DFT results

compound & symmetry & functional & result \\
\hline
C$_{16}$H$_{20}$N$_{2}$O$_{8}$ & P$\bar{1}$ & r2SCAN+rVV10 shifted to the HSE06 gap & refractive index extrapolated to infinite wavelength 1.95; clamped-ion dielectric permittivity ε(∞) 3.79; 589 nm refractive index 2.20; birefringence Δn at long wavelengths 0.881; birefringence (λ = 589 nm) 1.398; direct optical absorption onset E$_{onset}$ at 1 μm⁻¹ 2.84 eV \\
BiGa$_{3}$(BO$_{3}$)$_{4}$ & R32 & r2SCAN shifted to the HSE06 gap with spin–orbit coupling & refractive index extrapolated to infinite wavelength 1.91; clamped-ion dielectric permittivity ε(∞) 3.66; 589 nm refractive index 1.95; birefringence Δn at long wavelengths 0.077; birefringence (λ = 589 nm) 0.083; Abbe no. 33 \\
KPbMnBr$_{5}$ & C2/c & r2SCAN+U+rVV10 shifted to the HSE06 gap & refractive index extrapolated to infinite wavelength 1.89; clamped-ion dielectric permittivity ε(∞) 3.56; 589 nm refractive index 1.95; birefringence Δn at long wavelengths 0.034; birefringence (λ = 589 nm) 0.038; Abbe no. 19 \\